First-principles data

| Crystal | Space group | Theory | Magnetic moment per formula unit [μB] |
|---|---|---|---|
| Y2AsTe | R-3m | r2SCAN+rVV10 | 0.00 |